DFT results

- RbNaPoCl6 in P312: r2SCAN+rVV10 4p orbital population per Rb atom (occupied states) 6.0, centroid of the occupied Rb 4p PDOS (E<sub>VBM</sub> = 0) -8.34 eV, 6p orbital population per Po atom (occupied states) 2.4, 3p orbital population per Cl atom (occupied states) 5.5, centroid of the occupied Cl 3p PDOS (E<sub>VBM</sub> = 0) -1.12 eV
- Fe2PdAu in P4/mmm: DFT-r2SCAN 3d orbital population per Fe atom (occupied states) 6.6, barycentre of the filled part of the Fe 3d band referenced to the Fermi energy -3.15 eV, 4d orbital population per Pd atom (occupied states) 9.4, barycentre of the filled part of the Pd 4d band referenced to the Fermi energy -3.50 eV, 5d orbital population per Au atom (occupied states) 9.6, barycentre of the filled part of the Au 5d band referenced to the Fermi energy -5.40 eV
- Ba<sub>2</sub>YWO<sub>6</sub> in P4<sub>2</sub>/m: r2SCAN+U 5p orbital population per Ba atom (occupied states) 5.9, centroid of the occupied Ba 5p PDOS (E<sub>VBM</sub> = 0) -13.04 eV, 4d orbital population per Y atom (occupied states) 1.3, centroid of the occupied Y 4d PDOS (E<sub>VBM</sub> = 0) -4.58 eV, 5d orbital population per W atom (occupied states) 3.2, centroid of the occupied W 5d PDOS (E<sub>VBM</sub> = 0) -5.31 eV
- Zr<sub>4</sub>ZnGaN<sub>2</sub> in P-6m2: DFT-r2SCAN 4d orbital population per Zr atom (occupied states) 2.8, barycentre of the filled part of the Zr 4d band referenced to the Fermi energy -2.63 eV, 3d orbital population per Zn atom (occupied states) 9.9, barycentre of the filled part of the Zn 3d band referenced to the Fermi energy -6.87 eV, 4s orbital population per Ga atom (occupied states) 1.2, barycentre of the filled part of the Ga 4s band referenced to the Fermi energy -6.09 eV
- AgPSe<sub>3</sub> in C2/m: r2SCAN+rVV10 4d orbital population per Ag atom (occupied states) 9.9, centroid of the occupied Ag 4d PDOS (E<sub>VBM</sub> = 0) -3.36 eV, 3p orbital population per P atom (occupied states) 3.0, 4p orbital population per Se atom (occupied states) 4.4, centroid of the occupied Se 4p PDOS (E<sub>VBM</sub> = 0) -3.09 eV
- fcc yttrium in Fm-3m: DFT-r2SCAN 4d orbital population per Y atom (occupied states) 2.1, barycentre of the filled part of the Y 4d band referenced to the Fermi energy -0.84 eV
- VNiRhGa in I-4m2: DFT-r2SCAN 3d orbital population per V atom (occupied states) 3.8, barycentre of the filled part of the V 3d band referenced to the Fermi energy -2.37 eV, 3d orbital population per Ni atom (occupied states) 8.8, barycentre of the filled part of the Ni 3d band referenced to the Fermi energy -2.37 eV, 4d orbital population per Rh atom (occupied states) 8.3, barycentre of the filled part of the Rh 4d band referenced to the Fermi energy -3.49 eV
- Cs<sub>3</sub>LiSn<sub>4</sub> in Cmcm: DFT-r2SCAN 5p orbital population per Cs atom (occupied states) 6.0, centroid of the occupied Cs 5p PDOS (E<sub>VBM</sub> = 0) -9.89 eV, 5s orbital population per Sn atom (occupied states) 1.6, centroid of the occupied Sn 5s PDOS (E<sub>VBM</sub> = 0) -6.17 eV, 5p orbital population per Sn atom (occupied states) 3.0, centroid of the occupied Sn 5p PDOS (E<sub>VBM</sub> = 0) -1.43 eV
- La2Ni2Ru in C2/c: DFT-r2SCAN 5d orbital population per La atom (occupied states) 2.4, barycentre of the filled part of the La 5d band referenced to the Fermi energy -2.20 eV, 4f orbital population per La atom (occupied states) 0.2, barycentre of the filled part of the La 4f band referenced to the Fermi energy -1.59 eV, 3d orbital population per Ni atom (occupied states) 8.8, barycentre of the filled part of the Ni 3d band referenced to the Fermi energy -1.84 eV
- BaEu2Si3O10 in P21/m: DFT-r2SCAN 3p orbital population per Si atom (occupied states) 0.9, centroid of the occupied Si 3p PDOS (E<sub>VBM</sub> = 0) -4.37 eV, 2p orbital population per O atom (occupied states) 5.1, centroid of the occupied O 2p PDOS (E<sub>VBM</sub> = 0) -2.69 eV
- TlLaZnSe<sub>3</sub> in Cmcm: r2SCAN+rVV10 3d orbital population per Zn atom (occupied states) 10, centroid of the occupied Zn 3d PDOS (E<sub>VBM</sub> = 0) -6.59 eV, 4p orbital population per Se atom (occupied states) 4.8, centroid of the occupied Se 4p PDOS (E<sub>VBM</sub> = 0) -1.86 eV
- C<sub>10</sub>H<sub>6</sub>Br<sub>4</sub>Cl<sub>2</sub>CuN<sub>2</sub> in C2/c: r2SCAN+rVV10 1s orbital population per H atom (occupied states) 0.7, centroid of the occupied H 1s PDOS (E<sub>VBM</sub> = 0) -6.16 eV, 4p orbital population per Br atom (occupied states) 5.0, centroid of the occupied Br 4p PDOS (E<sub>VBM</sub> = 0) -2.38 eV, 3p orbital population per Cl atom (occupied states) 5.6, centroid of the occupied Cl 3p PDOS (E<sub>VBM</sub> = 0) -1.38 eV
- BaSrCuGe<sub>3</sub> in Fmmm: DFT-r2SCAN 4p orbital population per Ge atom (occupied states) 3.4, barycentre of the filled part of the Ge 4p band referenced to the Fermi energy -2.45 eV
- La<sub>5</sub>Sn<sub>2</sub>C<sub>2</sub> in Pbam: DFT-r2SCAN 5d orbital population per La atom (occupied states) 2.0, barycentre of the filled part of the La 5d band referenced to the Fermi energy -1.85 eV, 4f orbital population per La atom (occupied states) 0.1, barycentre of the filled part of the La 4f band referenced to the Fermi energy -1.46 eV, 5s orbital population per Sn atom (occupied states) 1.4, barycentre of the filled part of the Sn 5s band referenced to the Fermi energy -6.89 eV
- CaIn<sub>2</sub>SnTe<sub>4</sub> in P2/m: r2SCAN+rVV10 5s orbital population per Te atom (occupied states) 1.7, barycentre of the filled part of the Te 5s band referenced to the Fermi energy -11.37 eV, 5p orbital population per Te atom (occupied states) 4.5, barycentre of the filled part of the Te 5p band referenced to the Fermi energy -2.82 eV
- Na<sub>3</sub>CaMg<sub>3</sub>AlF<sub>14</sub> in R-3m: DFT-r2SCAN 3p orbital population per Al atom (occupied states) 0.5, centroid of the occupied Al 3p PDOS (E<sub>VBM</sub> = 0) -3.02 eV, 2p orbital population per F atom (occupied states) 5.8, centroid of the occupied F 2p PDOS (E<sub>VBM</sub> = 0) -1.32 eV
- Gd<sub>8</sub>Rh<sub>5</sub>C<sub>12</sub> in C2/m: DFT-r2SCAN 2p orbital population per C atom (occupied states) 3.1, barycentre of the filled part of the C 2p band referenced to the Fermi energy -5.12 eV
- Pt<sub>3</sub>Sb<sub>2</sub>S<sub>2</sub> in I2<sub>1</sub>3: DFT-r2SCAN 3p orbital population per S atom (occupied states) 4.4, barycentre of the filled part of the S 3p band referenced to the Fermi energy -4.42 eV
- C<sub>15</sub>H<sub>14</sub>FNO<sub>2</sub> in P-1: r2SCAN+rVV10 2p orbital population per N atom (occupied states) 3.4, centroid of the occupied N 2p PDOS (E<sub>VBM</sub> = 0) -6.44 eV, 2p orbital population per F atom (occupied states) 5.3, centroid of the occupied F 2p PDOS (E<sub>VBM</sub> = 0) -6.21 eV
- Ba<sub>2</sub>AgAu<sub>6</sub>Si in R-3m: DFT-r2SCAN 5p orbital population per Ba atom (occupied states) 6.0, barycentre of the filled part of the Ba 5p band referenced to the Fermi energy -14.34 eV, 4d orbital population per Ag atom (occupied states) 9.8, barycentre of the filled part of the Ag 4d band referenced to the Fermi energy -4.92 eV, 5d orbital population per Au atom (occupied states) 9.7, barycentre of the filled part of the Au 5d band referenced to the Fermi energy -4.76 eV
- HgIn2ThI6 in R3: r2SCAN+rVV10 5f orbital population per Th atom (occupied states) 0.6, centroid of the occupied Th 5f PDOS (E<sub>VBM</sub> = 0) -1.87 eV, 5p orbital population per I atom (occupied states) 5.2, centroid of the occupied I 5p PDOS (E<sub>VBM</sub> = 0) -2.38 eV
- Ba<sub>2</sub>CeCdSe<sub>5</sub> in Cmc2<sub>1</sub>: r2SCAN+rVV10 5p orbital population per Ba atom (occupied states) 6.0, centroid of the occupied Ba 5p PDOS (E<sub>VBM</sub> = 0) -12.13 eV, 5d orbital population per Ce atom (occupied states) 2.2, 4f orbital population per Ce atom (occupied states) 1.0, centroid of the occupied Ce 4f PDOS (E<sub>VBM</sub> = 0) -0.79 eV, 4d orbital population per Cd atom (occupied states) 10
- gamma-brass Au<sub>5</sub>Cd<sub>8</sub>: DFT-r2SCAN 5d orbital population per Au atom (occupied states) 9.8, barycentre of the filled part of the Au 5d band referenced to the Fermi energy -4.84 eV, 4d orbital population per Cd atom (occupied states) 10, barycentre of the filled part of the Cd 4d band referenced to the Fermi energy -9.55 eV
- PbMgSn2Cl8 in P2/m: r2SCAN+rVV10 3p orbital population per Cl atom (occupied states) 5.5, centroid of the occupied Cl 3p PDOS (E<sub>VBM</sub> = 0) -2.73 eV
- VCr<sub>2</sub>Ga in P4<sub>2</sub>/mmc: DFT-r2SCAN 3d orbital population per V atom (occupied states) 4.0, barycentre of the filled part of the V 3d band referenced to the Fermi energy -1.59 eV, 3d orbital population per Cr atom (occupied states) 5.1, barycentre of the filled part of the Cr 3d band referenced to the Fermi energy -2.21 eV, 4s orbital population per Ga atom (occupied states) 1.1, barycentre of the filled part of the Ga 4s band referenced to the Fermi energy -7.49 eV
- B2 Ru3 U1 in P6/mmm, #191: DFT-r2SCAN 6d orbital population per U atom (occupied states) 2.7, barycentre of the filled part of the U 6d band referenced to the Fermi energy -2.84 eV, 5f orbital population per U atom (occupied states) 2.8, barycentre of the filled part of the U 5f band referenced to the Fermi energy -1.25 eV, 4d orbital population per Ru atom (occupied states) 7.1, barycentre of the filled part of the Ru 4d band referenced to the Fermi energy -2.97 eV
- BiOSe in I4/mmm: DFT-r2SCAN 4p orbital population per Se atom (occupied states) 4.3, centroid of the occupied Se 4p PDOS (E<sub>VBM</sub> = 0) -2.53 eV
- K3PaSe4 in Cmmm: r2SCAN+rVV10 3p orbital population per K atom (occupied states) 6.0, centroid of the occupied K 3p PDOS (E<sub>VBM</sub> = 0) -13.10 eV, 6d orbital population per Pa atom (occupied states) 2.7, 5f orbital population per Pa atom (occupied states) 1.7, centroid of the occupied Pa 5f PDOS (E<sub>VBM</sub> = 0) -0.99 eV, 4p orbital population per Se atom (occupied states) 4.7
- PbV<sub>6</sub>O<sub>11</sub> in C2/m: r2SCAN+U 6s orbital population per Pb atom (occupied states) 1.9, barycentre of the filled part of the Pb 6s band referenced to the Fermi energy -7.73 eV, 6p orbital population per Pb atom (occupied states) 0.9, barycentre of the filled part of the Pb 6p band referenced to the Fermi energy -5.18 eV, 3d orbital population per V atom (occupied states) 3.0, barycentre of the filled part of the V 3d band referenced to the Fermi energy -3.24 eV
- C<sub>7</sub>H<sub>5</sub>BrO<sub>2</sub> in C2/c: r2SCAN+rVV10 2p orbital population per C atom (occupied states) 2.7, centroid of the occupied C 2p PDOS (E<sub>VBM</sub> = 0) -4.69 eV, 1s orbital population per H atom (occupied states) 0.6, centroid of the occupied H 1s PDOS (E<sub>VBM</sub> = 0) -5.85 eV, 2p orbital population per O atom (occupied states) 4.7, centroid of the occupied O 2p PDOS (E<sub>VBM</sub> = 0) -4.24 eV
- LaLuNi2Al4 in Amm2: DFT-r2SCAN 4f orbital population per Lu atom (occupied states) 14, barycentre of the filled part of the Lu 4f band referenced to the Fermi energy -5.12 eV, 3d orbital population per Ni atom (occupied states) 8.9, barycentre of the filled part of the Ni 3d band referenced to the Fermi energy -2.18 eV, 3p orbital population per Al atom (occupied states) 2.3, barycentre of the filled part of the Al 3p band referenced to the Fermi energy -2.92 eV
- Sr<sub>3</sub>AgSi<sub>2</sub> in Pnma: DFT-r2SCAN 4d orbital population per Ag atom (occupied states) 9.8, barycentre of the filled part of the Ag 4d band referenced to the Fermi energy -4.94 eV, 3p orbital population per Si atom (occupied states) 4.0, barycentre of the filled part of the Si 3p band referenced to the Fermi energy -1.05 eV